## rhombohedral Sr₂AsI (space group R-3m, No. 166)
r2SCAN+rVV10 shifted to the HSE06 gap results
calculated onset energy in excess of the band gap Eg: 0.18 eV
threshold energy for direct absorption of 10 per micrometer: 2.74 eV
direct contribution to the absorption coefficient at 589 nm: 0.00 per μm
ideal PCE at 0.5 μm absorber thickness (direct transitions only): 15.1 %

## monoclinic Na₄Tl₃AgO₈ (space group C2/m, No. 12)
r²SCAN results
avg. Bader vol. (Na): 8.2 Å³
avg. Bader vol. (Tl): 16.0 Å³
avg. Bader vol. (Ag): 14.3 Å³
avg. Bader vol. (O): 14.8 Å³

## (1 1 2) orthorhombic Sr₃Cu₂O₅ surface (space group Immm, No. 71), SrO termination above Cu, from the bulk band edges
r²SCAN results
surface ionization potential: 3.48 eV

## trigonal Bi₂SbTe₃ (space group P-3m1, No. 164)
r2SCAN+rVV10 results
ε″ (interband, 3 eV): 14
ε″ (interband, 5 eV): 2.3

## triclinic BaCrP₂O₇ (space group P-1, No. 2)
r2SCAN+U results
elastic tensor component C24: -2.3 GPa
elastic tensor component C25: 13.7 GPa
elastic tensor component C26: -6.0 GPa
elastic tensor component C34: 0.5 GPa
elastic tensor component C35: -4.0 GPa
elastic tensor component C36: -5.0 GPa

## amorphous Ta52Al48 oxide
r2SCAN+rVV10 results
remark: a learned potential made the glass
ε∞: 3.66
ε_static: 13.0

## orthorhombic Ba₃Ag₉In₂ (space group Immm, No. 71)
r²SCAN results
unscreened Drude plasma energy: 3.43 eV
minimum unscreened ħω_p over polarizations: 3.21 eV
lowest-energy plasmon: 7.61 eV
−ε1/ε2 at 633 nm: 0.74
solar energy absorption of an opaque layer: 32 %
luminous transmittance of a 10 nm thick film: 33 %

## orthorhombic Y₂Zn₃Sn (space group Pmm2, No. 25)
r²SCAN results
ωp: 4.39 eV
vF,rms: 4.93 ×10⁵ m/s
ρ0 × λ: 13.8 ×10⁻¹⁶ Ω m²
lowest plasma frequency ωp: 3.88 eV
maximum plasma frequency: 5.26 eV
ρλ product along the best axis: 9.48 ×10⁻¹⁶ Ω m²

## monoclinic KCuBr₂F (space group P2₁/m, No. 11)
r2SCAN+U+rVV10 results
AFM–PM transition temperature TN: 24 K
TMF: 42 K
ΘCW: 23 K
magnon bandwidth W: 34 meV
maximum magnon propagation speed: 5.5 km s⁻¹
lowest magnon propagation speed: 1.3 km s⁻¹

## tetragonal Ca₅Sn₃ (space group I4/mcm, No. 140)
r²SCAN results
maximum ρλ over the transport axes: 65.5 ×10⁻¹⁶ Ω m²
degree of spin polarization of the current: -6 %

## rock salt barium oxide (space group Fm-3m, No. 225)
r²SCAN results
absolute Raman efficiency of the dominant peak: 0 ×10⁻⁹ per cm per sr
total Raman scattering efficiency: 0 ×10⁻⁹ per cm per sr
Tr(ε∞)/3: 3.88
observed: electronic permittivity = 4 (square of refractive index)

## B3 beryllium sulfide
WC results
electron effective mass m*: 0.36 m0

## trigonal Ta₄Mn₇Si (space group P-3m1, No. 164)
r²SCAN results
remark: the magnetic order is undecided
net magnetic moment μ: 0.09 μB per atom

## O interstitial at the Al(001)/Ge(001) interface, 1.55×10¹⁴ per cm²
HSE06 results
remark: an idealized interface; the same calculation in r2SCAN failed its lab check
barrier height for electrons (ΦB,n): 0.43 eV
hole Schottky barrier height: 0.32 eV

## HgCd7Te8 (space group F-43m)
strained cells' stresses (r2SCAN+rVV10) results
longitudinal modulus M passed to AMSET: 61 GPa

## tetragonal Ba₂RhPtGe (space group P4/nmm, No. 129)
r²SCAN results
average interband contribution to Im(ε) in the 800–2500 nm range: 18